Calculated properties

compound; space group; functional; remark; result
CsLiWO4; I-4; DFT-PBE; -; magnetic moment per formula unit 0.00 μB
Cs2PdAg2; R-3m; r2SCAN+rVV10; the magnetic order is undecided; total magnetic moment 0.31 μB/formula unit
KMn(CO3)2; P-1; r2SCAN+U; -; net moment per formula unit 0.00 μB
CuCd3InS5; P1; DFT-r2SCAN; -; net magnetisation 0.00 μB per formula unit
PbZrS3; Pnma; DFT-r2SCAN; -; net magnetisation 0.00 μB per formula unit
β-Ga2Se3; Cc; rev-vdW-DF2; -; magnetic moment 0.00 μB per formula unit
RbNiCl3; Pm-3m; DFT-PBE; -; total magnetic moment 0.00 μB/formula unit
LiMnPO4; P-421m; r2SCAN0; not the ground state; total spin moment per formula unit 5.00 μB
CdCl2-type CoCl2; R-3m; DFT-r2SCAN; other calculations of this phase find no net moment; total magnetic moment 3.0 μB per formula unit
high-temperature hexagonal BaAl2O4; -; r2SCAN0; -; total magnetic moment 0.00 μB/formula unit
Li4OsNbO7; P1; DFT-r2SCAN; -; net magnetic moment 0.00 μB per formula unit
Hf2CoP; P21/m; DFT-r2SCAN; -; total magnetic moment 0.00 μB per formula unit
La2O2Te; I4/mmm; r2SCAN+rVV10; -; net moment per formula unit 0.00 μB
A15 Cr3Si; -; DFT-PBEsol; -; net moment 0.00 μB/formula unit
CrPt9In2; P4/mmm; DFT-r2SCAN; -; total magnetic moment 0.00 μB per formula unit
Hg2PoF5; P41212; r2SCAN+rVV10; -; total magnetic moment 0.00 μB/formula unit
La3Ge2Si; Cmcm; DFT-r2SCAN; -; net moment 0.00 μB/formula unit
MnPdNi10; C2/m; HSEsol; another spin order may be lower; magnetic moment 12.69 μB/formula unit
TlCu23Ta8Se32; P-42m; r2SCANh; -; net magnetic moment 0.00 μB per formula unit
AgTe3; R-3m; DFT-r2SCAN; -; magnetic moment per formula unit 0.00 μB
LaPdAsO; P4/nmm; DFT-PBE; -; total magnetic moment 0.00 μB per formula unit
LuMnSn2; Pbam; DFT-r2SCAN; the magnetic order is undecided; magnetic moment 0.00 μB/formula unit
CoAg8; I4/mmm; DFT-PBEsol; another spin order may be lower; net moment 1.65 μB/formula unit
Cu3AgBi2O8; P-1; DFT-HSE06; another spin order may be lower; total magnetic moment 2.00 μB/formula unit